* beta-Si₃N₄, Hf(Si)-O(N) associate: HSE06 metastable transition level above valence band (+1/0) 4.02 eV, metastable transition level below conduction band (+1/0) 1.75 eV, metastable transition level above valence band (-2/-3) 3.64 eV, metastable transition level below conduction band (-2/-3) 2.14 eV
* AlNbO4 (Pbcn), electrons: r2SCAN with spin–orbit coupling Seebeck coefficient at 600 K (doping 1e+18 per cm³) -707 μV/K, Seebeck coefficient at 600 K (doping 1e+19 per cm³) -509 μV/K, Seebeck coefficient at 600 K (doping 1e+20 per cm³) -313 μV/K, Seebeck coefficient at 600 K (doping 1e+21 per cm³) -132 μV/K
* SnGeVO₆ (#102): r2SCAN+U highest mode slope 5.4 cm-1/GPa, highest mode Gruneisen parameter 1.59, least Gruneisen parameter of modes from 50 cm-1 -4.3, bulk modulus 238 GPa
* Mg₃₀AlTiO₃₂ (#123): r2SCAN+U field gradient Vzz (Al) -2.44 ×10²¹ V/m², field gradient's asymmetry (Al) 0.00, quadrupole coupling size (Al) 8.67 MHz, highest NQR line (Al) 2.60 MHz, field gradient Vzz (Ti) 3.91 ×10²¹ V/m², field gradient's asymmetry (Ti) 0.00
* Cu₂B₂Se₃S (#5): r2SCAN with spin–orbit coupling valence spin splitting 20 meV, valence spin splitting coefficient α 0.32 eV Å, conduction spin splitting 0.00 meV
* BN (#160): r2SCAN+rVV10 layer thickness between outermost nuclei 0 Å, layer strain when freed 0.0 %, layer spacing in the crystal 3.25 Å, shortest contact between layers 3.25 Å
* CsRbPuBr₆ (#9): r2SCAN+U nearest neighbours (Pu–Br) 2.76 Å, nearest neighbours (Rb–Br) 3.68 Å, nearest neighbours (Cs–Br) 3.77 Å
* melt-quenched amorphous Se₅₂Ge₂₆As₁₇Ga₅: r2SCAN with HSE06's shift (remark: a learned potential made the glass) refractive index at 1550 nm 2.981
* phi-AgIn₂ (#140), P = 0.5 GPa: HSE06 (remark: without LO-TO splitting) highest zone-center phonon frequency 179 cm⁻¹
* Sr₂V₂O₇ (#2): r2SCAN energy above hull 14 meV/atom, cohesive energy 6.00 eV/atom, density 4.10 g/cm³
* Mo₂Fe₃Ge (#166): r2SCAN magnetisation 1.14 T, spin polarisation at Fermi level 25 %
* MgIn2Ge (P4/mmm): r2SCAN field gradient Vzz (Mg) 0.11 ×10²¹ V/m², field gradient's asymmetry (Mg) 0.00, quadrupole coupling size (Mg) 0.537 MHz, highest NQR line (Mg) 0.161 MHz, field gradient Vzz (In) -3.29 ×10²¹ V/m², field gradient's asymmetry (In) 0.13